First-principles data

compound & method & remark & constant-volume specific heat (harmonic approximation, 500 K) [J/(g K)] & constant-volume specific heat (harmonic approximation, 600 K) [J/(g K)] \\
\hline
cobalt-zirconium-boron metallic glass (73 at.% Co, 5 at.% Zr and 22 at.% B) & r²SCAN & a learned potential made the glass & 0.469 & 0.478 \\